{"formula": "Mn2B(100) surface", "sg": "#140", "case": "film 7.5 angstroms in thickness", "xc": "DFT-LDA", "remark": "doubtful", "magnetization M [μ_B/atom]": 0.4}
{"formula": "Ag2TeI4", "sg": "#87", "xc": "WC", "calculated band gap [eV]": 1.6}
{"formula": "Ga4SbP3", "sg": "#186", "xc": "DFT-LDA", "volume [Å^3/atom]": 22}
{"formula": "Sr2RhTaO6", "sg": "#87", "case": "conduction electrons", "xc": "HSE06 with spin–orbit coupling", "(PF/τ)_max (300 K) [×10¹⁰ W/(m K² s)]": 14, "(PF/τ)_max (600 K) [×10¹⁰ W/(m K² s)]": 36, "(PF/τ)_max (900 K) [×10¹⁰ W/(m K² s)]": 66}
{"formula": "Ni3ZnN", "sg": "Pm-3m", "xc": "r2SCAN meta-GGA", "reflectivity for light of wavelength 450 nm [%]": 32, "reflectivity for light of wavelength 550 nm [%]": 39, "reflectivity for light of wavelength 633 nm [%]": 45, "reflectivity for light of wavelength 650 nm [%]": 45}
{"formula": "Rb2MgH4", "sg": "Pnma", "xc": "HSE06 hybrid DFT", "calculated minimum direct band gap [eV]": 5.01, "calculated SOC-corrected band gap [eV]": 4.97}
{"formula": "CsPbAlCl6", "sg": "P312", "xc": "mBJ", "remark": "doubtful", "conduction-band effective mass [m0]": 2.06}
{"formula": "Rb2Li2GeO4", "sg": "#2", "xc": "r2SCAN+rVV10", "E_form [eV per atom]": -2.0}
{"formula": "C9H9CuIN3", "sg": "#2", "xc": "r2SCAN+rVV10", "elastic stiffness C45 [GPa]": 0.1, "elastic stiffness C46 [GPa]": -1.4, "elastic stiffness C56 [GPa]": 0.9}
{"formula": "Na2ZrSi4O11·2H2O", "sg": "#14", "xc": "r2SCAN meta-GGA", "E_form [eV per atom]": -2.5}
{"formula": "EuIr4In2Ge4", "sg": "#121", "xc": "r2SCAN meta-GGA", "Eu 5d orbital occupancy per atom": 1.8, "normalized first moment of the occupied Eu 5d projected density of states about the VBM [eV]": -3.58, "Eu 4f orbital occupancy per atom": 6.8, "normalized first moment of the occupied Eu 4f projected density of states about the VBM [eV]": -0.22, "Ir 5d orbital occupancy per atom": 8.1, "normalized first moment of the occupied Ir 5d projected density of states about the VBM [eV]": -3.28}
{"formula": "Hf3N", "sg": "#167", "xc": "the RPA on formation and cohesion (on r2SCAN's orbitals)", "random-phase-approximation (RPA) formation energy [eV per atom]": -0.93, "RPA atomization energy per atom [eV per atom]": 6.88}